DFT results

| Compound | Space group | System | Functional | Remark | Result |
|---|---|---|---|---|---|
| orthorhombic Sr₂GeSe₂S₂ | No. 40 | mobile holes (h⁺) | HSE06 + SOC | - | maximum PF/τ at 300 K 10 ×10¹⁰ W/(m K² s); maximum PF/τ at 600 K 17 ×10¹⁰ W/(m K² s); maximum PF/τ at 900 K 19 ×10¹⁰ W/(m K² s) |
| rhombohedral thallium terbium sulfide (TlTbS₂) | No. 166 | mobile holes (h⁺) | r²SCAN + SOC | - | maximum PF/τ at 300 K 2.8 ×10¹⁰ W/(m K² s); maximum PF/τ at 600 K 7.8 ×10¹⁰ W/(m K² s); maximum PF/τ at 900 K 14 ×10¹⁰ W/(m K² s) |
| monoclinic holmium niobate | No. 15 | mobile holes (h⁺) | hybrid DFT (HSE06) | - | (S²σ/τ)_max at T = 300 K subject to abs(S) ≥ 100 μV/K 9.5 ×10¹⁰ W/(m K² s) |
| tetragonal HgCu₂SiSe₄ | No. 121 | mobile holes (h⁺) | r²SCAN + SOC | The undoped crystal's own electrons and holes change the coefficient by 10 μV/K or more up to 10¹⁸ per cm³ at 300 K, up to 10¹⁹ at 600 K and up to 10²⁰ at 900 K, and the second set's often at heavier doping and lower temperature too. Those values, of which some even have their sign reversed, hang on the gap, and on giving electrons and holes the same relaxation time. r2SCAN usually makes a gap too narrow. HSE06 gives these bands a gap of 0.88 eV | maximum PF/τ at 300 K 16 ×10¹⁰ W/(m K² s); maximum PF/τ at 600 K 51 ×10¹⁰ W/(m K² s); maximum PF/τ at 900 K 76 ×10¹⁰ W/(m K² s) |